First-principles data

- AlZn3Mg2 (space group R-3m, #166): vdW-DF2 cell volume (hexagonal axes) 336.5 Å³, number of formula units Z 3, volume per atom 18.70 Å³
- V5Cr4 (space group I4/mmm): r2SCAN meta-GGA cell volume (18 atoms) 226.4 Å³
- CdRb6Br8F32 (space group P422, #89): r2SCAN+rVV10 cell volume 850.2 Å³, number of formula units Z 1, volume per atom 18.09 Å³
- ZrPbSr2O6 (space group P4/mmm, #123): DFT (PBEsol) cell volume 145.8 Å³, number of atoms in the cell 10
- Sn2Cu (space group I4/mcm, #140): HSE06 hybrid DFT cell volume 252.8 Å³, number of formula units Z 4
- TcBr3Cl (space group Cc, #9): r2SCAN+rVV10 cell volume (20 atoms) 558.2 Å³, volume per atom 27.91 Å³
- Ta2Re2S3Te5 (space group P3m1): r2SCAN+rVV10 (remark: doubtful) cell volume (12 atoms) 281.0 Å³
- TaAlO4 (space group P2/c, #13): MACE-MPA-0 (machine-learned potential) cell volume (Z = 2) 124.2 Å³
- GaNi7 (space group I4/mmm, #139): r2SCAN meta-GGA (remark: doubtful) cell volume 172.9 Å³, number of formula units Z 2
- Zn6Ti5Sc (space group C2/m, #12): r2SCAN meta-GGA cell volume (24 atoms) 381.6 Å³
- BaLaGe2 (space group Cmcm): DFT (PBEsol) cell volume 462.7 Å³, number of formula units Z 4, volume per atom 28.92 Å³
- wurtzite ZnSe (space group P63mc): DFT (PBEsol) cell volume (4 atoms) 89.46 Å³, volume per atom 22.37 Å³